According to a learned potential, non-crystalline Si26.1Al5.6La3.1O65.2 has a density of 2.647 g/cm³, a number density of 67.543 atoms/nm³ and a mean coordination of the cations of 4.265.
According to r2SCAN+rVV10, Tl3Y2BiS6 (space group C2/m, monoclinic) has an electrons per atom (filled shells, Bi 6p) of 2.1, an electrons per atom (filled shells, S 3p) of 4.7 and a band centre from the valence band top (filled shells, S 3p) of -2.54 eV.
According to r2SCAN, BaAgIn2 (space group R3m, rhombohedral) has a resistivity times mean free path along worst axis of 28.6 ×10⁻¹⁶ Ω m².
According to r2SCAN+rVV10, Cu2ZnSiS4(110) covered by TaC(100) (remark: this method failed a lab check: work of separation) has a work of separation of 0.70 J/m².
According to PBEsol, BiAlO3 (space group R-3) has a lowest optical phonon at the zone centre (negative if imaginary) of 106.2 cm⁻¹.
At the LDA level, Sc2SbBi (space group Pbcm, orthorhombic) shows a density of states within about 0.4 eV of the Fermi level of 0.295 states/eV per atom.
At the r2SCAN level, Rh6Zn5P (space group Immm, orthorhombic) shows a formation energy of -0.55 eV per atom.
At the r2SCAN level, Nb2V4Au3C3 (space group C2/c, monoclinic) shows a states at Fermi level with spin-orbit coupling of 0.71 per eV per atom.
According to r2SCAN, Fe7Al (space group Im-3m, cubic) has a shear modulus of 88 GPa and a Young's modulus of 225 GPa.
According to PBEsol, Fe_Zn (site 4 of 4) in HgZn2Se3 (space group P3m1, trigonal) (1 of 12 replaced) (remark: doubtful: the moment doesn't fit the electron count, so bands are partly filled on this k-mesh) has a net spin moment of the cell of 4.222 μB and a largest spin moment on one atom of 3.233 μB.
At the r2SCAN level, HfTe4 (space group P4/mcc, tetragonal) shows a plasma energy of 1.7 eV, a root mean square Fermi speed of 0.55 ×10⁶ m/s, a coupling weighted logarithmic mean phonon energy of 9.1 meV, a coupling weighted root mean square phonon energy of 11 meV, a lambda times mean square phonon energy of 23 meV² and a phonon energy below which half of lambda lies of 8.8 meV.
At the r2SCAN+rVV10 level, amorphous Al56Zr26Hf18 oxide (remark: a learned potential made the glass) shows a mean Born charge (Al) of 2.94 e, a mean Born charge (Hf) of 4.70 e, a mean Born charge (O) of -2.19 e and a mean Born charge (Zr) of 4.85 e.
At the r2SCAN+rVV10 with HSE06 band edges level, N_O in HTeO3 (space group Pna21, orthorhombic) (4a site at (0.23, 0.0, 0.68)) shows a zero phonon line (electron capture at charge 0) of 2.89 eV, a relaxation energy (electron capture at charge 0) of 1.14 eV, a mean phonon energy (electron capture at charge 0) of 108 meV, a classical barrier to nonradiative capture (electron capture at charge 0) of 0.68 eV, an emission peak if radiative (electron capture at charge 0) of 1.76 eV and an emission width at 300 K (electron capture at charge 0) of 0.84 eV.
According to r2SCAN+rVV10, orthorhombic SrZrO3(010) covered by PtP2(100) has a work of separation of 1.40 J/m², a shortest distance across of 1.64 Å and an interface dipole of 2.17 eV.
According to r2SCAN, NaEuGeO4 (space group Pnma, orthorhombic) has a site moments (Eu) of 5.93 μB.
At the r2SCAN level, FeSn3 (space group Cmce, orthorhombic) shows an electrons per atom (filled shells, Fe 3d) of 6.8, a band centre from the Fermi level (filled shells, Fe 3d) of -2.53 eV, an electrons per atom (filled shells, Sn 5s) of 1.5, a band centre from the Fermi level (filled shells, Sn 5s) of -7.28 eV, an electrons per atom (filled shells, Sn 5p) of 2.6 and a band centre from the Fermi level (filled shells, Sn 5p) of -3.42 eV.